Calculated properties

HSE06 with spin-orbit coupling gives thallium(I) orthophosphate [No. 173] a single-axis share of the spin texture at the conduction band minimum in HSE06 of 48 %, a HSE06 spin-splitting energy ΔE at the CBM of 0.000 meV, a HSE06 band gap including spin-orbit coupling of 3.49 eV, a HSE06 spin splitting at the valence band maximum of 14 meV, a HSE06 conduction-band-edge Rashba constant of 0.05 eV Å and an overall uniaxial spin fraction at the conduction band minimum in HSE06 of 48 %.